DFT results

[r²SCAN + SOC] BaAsF (Cmcm) (remark: The undoped crystal's own electrons and holes change the coefficient by 10 μV/K or more up to 10²⁰ per cm³ at 300 K, up to 10²¹ at 600 K and up to 10²¹ at 900 K, and the second set's often at heavier doping and lower temperature too. Those values, of which some even have their sign reversed, hang on the overlap, and on giving electrons and holes the same relaxation time. r2SCAN can close a real gap. HSE06 gives these bands no gap): intrinsic conductivity normalised by the relaxation time τ at 300 K = 220 ×10¹⁸ per Ω m s, intrinsic conductivity normalised by the relaxation time τ at 600 K = 230 ×10¹⁸ per Ω m s, intrinsic conductivity normalised by the relaxation time τ at 900 K = 230 ×10¹⁸ per Ω m s
[HSE06 + SOC] Bi2O2Te (bismuth oxytelluride) (I4/mmm): a-axis electrical conductivity per relaxation time σ/τ of the undoped material at 300 K = 2.0 ×10¹⁸ per Ω m s, a-axis electrical conductivity per relaxation time σ/τ of the undoped material at 600 K = 7.9 ×10¹⁸ per Ω m s, a-axis electrical conductivity per relaxation time σ/τ of the undoped material at 900 K = 16 ×10¹⁸ per Ω m s, undoped electrical conductivity over relaxation time along the c axis at 300 K = 0.78 ×10¹⁸ per Ω m s, undoped electrical conductivity over relaxation time along the c axis at 600 K = 2.8 ×10¹⁸ per Ω m s, undoped electrical conductivity over relaxation time along the c axis at 900 K = 5.0 ×10¹⁸ per Ω m s
[r²SCAN + SOC] GeSb2Se4 (R3m) (remark: The undoped crystal's own electrons and holes change the coefficient by 10 μV/K or more up to 10¹⁹ per cm³ at 300 K, up to 10²⁰ at 600 K and up to 10²⁰ at 900 K, and the second set's often at heavier doping and lower temperature too. Those values, of which some even have their sign reversed, hang on the gap, and on giving electrons and holes the same relaxation time. r2SCAN usually makes a gap too narrow. HSE06 gives these bands a gap of 0.08 eV): intrinsic conductivity normalised by the relaxation time τ at 300 K = 1.1 ×10¹⁸ per Ω m s, intrinsic conductivity normalised by the relaxation time τ at 600 K = 3.1 ×10¹⁸ per Ω m s, intrinsic conductivity normalised by the relaxation time τ at 900 K = 6.2 ×10¹⁸ per Ω m s
[HSE06 + SOC] AuAsS (Pca21): intrinsic conductivity normalised by the relaxation time τ at 600 K = 0.0024 ×10¹⁸ per Ω m s, intrinsic conductivity normalised by the relaxation time τ at 900 K = 0.067 ×10¹⁸ per Ω m s
[r²SCAN + SOC] KTl (P63/mmc) (remark: The undoped crystal's own electrons and holes change the coefficient by 10 μV/K or more up to 10²⁰ per cm³ at 300 K, up to 10²⁰ at 600 K and up to 10²⁰ at 900 K, and the second set's often at heavier doping and lower temperature too. Those values, of which some even have their sign reversed, hang on the overlap, and on giving electrons and holes the same relaxation time. r2SCAN can close a real gap): a-axis electrical conductivity per relaxation time σ/τ of the undoped material at 300 K = 4.4 ×10¹⁸ per Ω m s, a-axis electrical conductivity per relaxation time σ/τ of the undoped material at 600 K = 11 ×10¹⁸ per Ω m s, a-axis electrical conductivity per relaxation time σ/τ of the undoped material at 900 K = 18 ×10¹⁸ per Ω m s, undoped electrical conductivity over relaxation time along the c axis at 300 K = 0.55 ×10¹⁸ per Ω m s, undoped electrical conductivity over relaxation time along the c axis at 600 K = 2.4 ×10¹⁸ per Ω m s, undoped electrical conductivity over relaxation time along the c axis at 900 K = 6.3 ×10¹⁸ per Ω m s
[r²SCAN + SOC] Cd2ZnSe2S (Cmc2_1): a-axis electrical conductivity per relaxation time σ/τ of the undoped material at 900 K = 0.00059 ×10¹⁸ per Ω m s, undoped electrical conductivity over relaxation time along the b axis at 900 K = 0.00056 ×10¹⁸ per Ω m s, undoped electrical conductivity over relaxation time along the c axis at 900 K = 0.00058 ×10¹⁸ per Ω m s
[HSE06 + SOC] half-Heusler NbIrGe: intrinsic conductivity normalised by the relaxation time τ at 900 K = 0.0070 ×10¹⁸ per Ω m s
[HSE06 + SOC] Li2BaCd2Ge2 (R-3m): a-axis electrical conductivity per relaxation time σ/τ of the undoped material at 300 K = 160 ×10¹⁸ per Ω m s, a-axis electrical conductivity per relaxation time σ/τ of the undoped material at 600 K = 160 ×10¹⁸ per Ω m s, a-axis electrical conductivity per relaxation time σ/τ of the undoped material at 900 K = 170 ×10¹⁸ per Ω m s, undoped electrical conductivity over relaxation time along the c axis at 300 K = 85 ×10¹⁸ per Ω m s, undoped electrical conductivity over relaxation time along the c axis at 600 K = 85 ×10¹⁸ per Ω m s, undoped electrical conductivity over relaxation time along the c axis at 900 K = 87 ×10¹⁸ per Ω m s
[r²SCAN + SOC] Bi2AsS2 (C2/m) (remark: The undoped crystal's own electrons and holes change the coefficient by 10 μV/K or more up to 10¹⁹ per cm³ at 300 K, up to 10¹⁹ at 600 K and up to 10²⁰ at 900 K, and the second set's often at heavier doping and lower temperature too. Those values, of which some even have their sign reversed, hang on the gap, and on giving electrons and holes the same relaxation time. r2SCAN usually makes a gap too narrow. HSE06 gives these bands a gap of 0.12 eV): σ/τ (undoped, best-conducting axis, 300 K) = 0.86 ×10¹⁸ per Ω m s, σ/τ (undoped, best-conducting axis, 600 K) = 3.7 ×10¹⁸ per Ω m s, σ/τ (undoped, best-conducting axis, 900 K) = 7.6 ×10¹⁸ per Ω m s, undoped σ/τ along the second-best conducting axis at 300 K = 0.54 ×10¹⁸ per Ω m s, undoped σ/τ along the second-best conducting axis at 600 K = 2.3 ×10¹⁸ per Ω m s, undoped σ/τ along the second-best conducting axis at 900 K = 4.5 ×10¹⁸ per Ω m s
[HSE06 + SOC] hexagonal magnesium diboride: a-axis electrical conductivity per relaxation time σ/τ of the undoped material at 300 K = 1100 ×10¹⁸ per Ω m s, a-axis electrical conductivity per relaxation time σ/τ of the undoped material at 600 K = 1100 ×10¹⁸ per Ω m s, a-axis electrical conductivity per relaxation time σ/τ of the undoped material at 900 K = 1100 ×10¹⁸ per Ω m s, undoped electrical conductivity over relaxation time along the c axis at 300 K = 1100 ×10¹⁸ per Ω m s, undoped electrical conductivity over relaxation time along the c axis at 600 K = 1100 ×10¹⁸ per Ω m s, undoped electrical conductivity over relaxation time along the c axis at 900 K = 1100 ×10¹⁸ per Ω m s
[r²SCAN + SOC] W3MoTe8 (P-6m2) (remark: The undoped crystal's own electrons and holes change the coefficient by 10 μV/K or more up to 10¹⁸ per cm³ at 600 K and up to 10¹⁹ at 900 K, and the second set's often at heavier doping and lower temperature too. Those values hang on the gap, and on giving electrons and holes the same relaxation time. r2SCAN usually makes a gap too narrow): intrinsic conductivity normalised by the relaxation time τ at 600 K = 0.0090 ×10¹⁸ per Ω m s, intrinsic conductivity normalised by the relaxation time τ at 900 K = 0.15 ×10¹⁸ per Ω m s
[HSE06 + SOC] HgCdSe2 (Pmn2_1): a-axis electrical conductivity per relaxation time σ/τ of the undoped material at 300 K = 2.2e-05 ×10¹⁸ per Ω m s, a-axis electrical conductivity per relaxation time σ/τ of the undoped material at 600 K = 0.015 ×10¹⁸ per Ω m s, a-axis electrical conductivity per relaxation time σ/τ of the undoped material at 900 K = 0.16 ×10¹⁸ per Ω m s, undoped electrical conductivity over relaxation time along the b axis at 300 K = 1.9e-05 ×10¹⁸ per Ω m s, undoped electrical conductivity over relaxation time along the b axis at 600 K = 0.013 ×10¹⁸ per Ω m s, undoped electrical conductivity over relaxation time along the b axis at 900 K = 0.15 ×10¹⁸ per Ω m s
[r²SCAN + SOC] MgCd4O5 (I-4) (remark: The undoped crystal's own electrons and holes change the coefficient by 10 μV/K or more up to 10¹⁸ per cm³ at 600 K and up to 10¹⁹ at 900 K, and the second set's often at heavier doping and lower temperature too. Those values, of which some even have their sign reversed, hang on the gap, and on giving electrons and holes the same relaxation time. r2SCAN usually makes a gap too narrow. HSE06 gives these bands a gap of 1.62 eV): intrinsic conductivity normalised by the relaxation time τ at 600 K = 0.014 ×10¹⁸ per Ω m s, intrinsic conductivity normalised by the relaxation time τ at 900 K = 0.22 ×10¹⁸ per Ω m s
[HSE06 + SOC] SrYAgTe2Se (Cmcm): intrinsic conductivity normalised by the relaxation time τ at 900 K = 0.00093 ×10¹⁸ per Ω m s
[r²SCAN + SOC] Ca2AsI (R-3m): intrinsic conductivity normalised by the relaxation time τ at 900 K = 0.00023 ×10¹⁸ per Ω m s
[HSE06 + SOC] chalcopyrite zinc tin arsenide: intrinsic conductivity normalised by the relaxation time τ at 600 K = 0.0030 ×10¹⁸ per Ω m s, intrinsic conductivity normalised by the relaxation time τ at 900 K = 0.054 ×10¹⁸ per Ω m s
[r²SCAN + SOC] InGa2N3 (Cmc2_1): intrinsic conductivity normalised by the relaxation time τ at 900 K = 0.0015 ×10¹⁸ per Ω m s
[r²SCAN + SOC] MgAl2Si2 (P-3m1) (remark: The undoped crystal's own electrons and holes change the coefficient by 10 μV/K or more up to 10²¹ per cm³ at 300 K, up to 10²¹ at 600 K and up to 10²¹ at 900 K, and the second set's often at heavier doping and lower temperature too. Those values, of which some even have their sign reversed, hang on the overlap, and on giving electrons and holes the same relaxation time. r2SCAN can close a real gap. HSE06 gives these bands no gap): intrinsic conductivity normalised by the relaxation time τ at 300 K = 69 ×10¹⁸ per Ω m s, intrinsic conductivity normalised by the relaxation time τ at 600 K = 76 ×10¹⁸ per Ω m s, intrinsic conductivity normalised by the relaxation time τ at 900 K = 85 ×10¹⁸ per Ω m s
[HSE06 + SOC] AuAlTe (C2/m): smallest principal value of intrinsic σ/τ at 300 K = 33 ×10¹⁸ per Ω m s, smallest principal value of intrinsic σ/τ at 600 K = 34 ×10¹⁸ per Ω m s, smallest principal value of intrinsic σ/τ at 900 K = 37 ×10¹⁸ per Ω m s
[HSE06 + SOC] Hg3ZnS4 (P-43m): intrinsic conductivity normalised by the relaxation time τ at 600 K = 0.00028 ×10¹⁸ per Ω m s, intrinsic conductivity normalised by the relaxation time τ at 900 K = 0.014 ×10¹⁸ per Ω m s
[r²SCAN + SOC] Cu2CdSiSe4 (I-42m) (remark: The undoped crystal's own electrons and holes change the coefficient by 10 μV/K or more up to 10¹⁹ per cm³ at 900 K, and the second set's often at heavier doping and lower temperature too. Those values hang on the gap, and on giving electrons and holes the same relaxation time. r2SCAN usually makes a gap too narrow. HSE06 gives these bands a gap of 1.45 eV): intrinsic conductivity normalised by the relaxation time τ at 600 K = 0.0051 ×10¹⁸ per Ω m s, intrinsic conductivity normalised by the relaxation time τ at 900 K = 0.10 ×10¹⁸ per Ω m s
[r²SCAN + SOC] AuO (C2/c) (remark: The undoped crystal's own electrons and holes change the coefficient by 10 μV/K or more up to 10²⁰ per cm³ at 300 K, up to 10²¹ at 600 K and up to 10²¹ at 900 K, and the second set's often at heavier doping and lower temperature too. Those values, of which some even have their sign reversed, hang on the overlap, and on giving electrons and holes the same relaxation time. r2SCAN can close a real gap. HSE06 gives these bands a gap of 0.08 eV): σ/τ (undoped, best-conducting axis, 300 K) = 77 ×10¹⁸ per Ω m s, σ/τ (undoped, best-conducting axis, 600 K) = 97 ×10¹⁸ per Ω m s, σ/τ (undoped, best-conducting axis, 900 K) = 120 ×10¹⁸ per Ω m s, undoped σ/τ along the second-best conducting axis at 300 K = 27 ×10¹⁸ per Ω m s, undoped σ/τ along the second-best conducting axis at 600 K = 30 ×10¹⁸ per Ω m s, undoped σ/τ along the second-best conducting axis at 900 K = 33 ×10¹⁸ per Ω m s
[r²SCAN + SOC] Sc2Mo3Si4 (Pnma) (remark: The undoped crystal's own electrons and holes change the coefficient by 10 μV/K or more up to 10²¹ per cm³ at 300 K, up to 10²¹ at 600 K and up to 10²¹ at 900 K, and the second set's often at heavier doping and lower temperature too. Those values, of which some even have their sign reversed, hang on the overlap, and on giving electrons and holes the same relaxation time. HSE06 gives these bands no gap): undoped electrical conductivity over relaxation time along the c axis at 300 K = 8.4 ×10¹⁸ per Ω m s, undoped electrical conductivity over relaxation time along the c axis at 600 K = 11 ×10¹⁸ per Ω m s, undoped electrical conductivity over relaxation time along the c axis at 900 K = 14 ×10¹⁸ per Ω m s
[r²SCAN + SOC] Ag2SiSe3 (Cc): σ/τ (undoped, best-conducting axis, 900 K) = 0.0013 ×10¹⁸ per Ω m s, undoped σ/τ along the second-best conducting axis at 900 K = 0.0010 ×10¹⁸ per Ω m s, smallest principal value of intrinsic σ/τ at 900 K = 0.00088 ×10¹⁸ per Ω m s